tetragonal HgCeSbO (space group P4/nmm, No. 129) was studied in DFT-HSE06, where its calculated E_g^dir equals 0.49 eV. V2Tm2O7 pyrochlore was studied in DFT-HSE06 (remark: 4f levels left out), where its calculated E_g^dir equals 2.40 eV. α-NaFeO2-type HfSrN2 was studied in GW (G₀W₀@r²SCAN), where its calculated E_g^dir equals 1.79 eV, its QP weight at the VBM equals 0.75, its renormalisation factor Z at the conduction-band minimum equals 0.80, its calculated band gap with SOC equals 1.14 eV and its calculated lowest direct energy gap with spin–orbit effects equals 1.73 eV. Within DFT-HSE06, orthorhombic CrNiRb2Se4 (space group Fddd, No. 70) is found to have a calculated E_g^dir of 1.46 eV. Within DFT-HSE06, TiWO4 (space group P2/m) is found to have a calculated E_g^dir of 0.79 eV. rock-salt SrS was studied in DFT-HSE06, where its calculated E_g^dir equals 3.97 eV and its calculated band gap with SOC equals 3.40 eV. Experimentally, it has a smallest direct gap of 4.83 eV (NaCl structure, 2 K, at X) and a band gap of 4.1 eV (298 K). Li4BeN2 (space group R-3m) was studied in DFT-HSE06, where its calculated E_g^dir equals 3.59 eV and its calculated band gap with SOC equals 3.03 eV. Within DFT-HSE06, monoclinic VScZnO4 (space group C2/m, No. 12) is found to have a calculated E_g^dir of 2.88 eV. orthorhombic GaBaLiO3 (space group Cmcm, No. 63) was studied in DFT-r2SCAN, where its calculated E_g^dir equals 3.98 eV. Mg3Si2S6 (space group P-31c) was studied in DFT-HSE06, where its calculated E_g^dir equals 3.96 eV, its crystallographic density D_x equals 2.43 g/cm³ and its E_compound − E_competing phases equals 33 meV/atom. tetragonal NiRb2Br5 (space group I4mm, No. 107) was studied in DFT-HSE06, where its calculated E_g^dir equals 0.76 eV. Within r²SCAN+U+rVV10, orthorhombic VInBr3 (space group Pnma, No. 62) is found to have a calculated E_g^dir of 1.93 eV. trigonal VInBaF6 (space group P3m1, No. 156) was studied in r²SCAN+U, where its calculated E_g^dir equals 1.81 eV. Within DFT-HSE06, CeEuAgTe3 (space group Cmcm) is found to have a calculated E_g^dir of 1.52 eV. orthorhombic Sb2SiO5 (space group Cmc21, No. 36) was studied in r²SCANh, where its calculated E_g^dir equals 4.43 eV, its calculated band gap with SOC equals 4.35 eV, its crystallographic density D_x equals 5.34 g/cm³ and its E_compound − E_competing phases equals 65 meV/atom. Within DFT-HSE06, monoclinic SrCs3SiS4I (space group C2/c, No. 15) is found to have a calculated E_g^dir of 4.20 eV and a calculated band gap with SOC of 4.14 eV. Within DFT-HSE06, orthorhombic AuYBaTe2Se (space group Cmcm, No. 63) is found to have a calculated E_g^dir of 1.67 eV, a calculated band gap with SOC of 1.18 eV and a calculated lowest direct energy gap with spin–orbit effects of 1.52 eV. Within DFT-HSE06, Ba3Fe2PtO9 (space group P63mc) is found to have a calculated E_g^dir of 0.95 eV. monoclinic K4CoP2O8 (space group C2/m, No. 12) was studied in DFT-HSE06, where its calculated E_g^dir equals 4.62 eV. monoclinic Cr2P3O10 (space group P21/m, No. 11) was studied in DFT-HSE06, where its calculated E_g^dir equals 0.32 eV. monoclinic BiRbCl4 (space group P2/c, No. 13) was studied in DFT-HSE06, where its calculated E_g^dir equals 4.83 eV. MgInGaTe4 (space group I-4) was studied in DFT-HSE06, where its calculated E_g^dir equals 2.21 eV. Within DFT-HSE06, monoclinic ZnCu2SiSe3S (space group Cm, No. 8) is found to have a calculated E_g^dir of 1.79 eV and a calculated band gap with SOC of 1.76 eV. tetragonal TiAg4S5 (space group I4, No. 79) was studied in DFT-HSE06, where its calculated E_g^dir equals 0.56 eV, its calculated band gap with SOC equals 0.41 eV and its calculated lowest direct energy gap with spin–orbit effects equals 0.56 eV.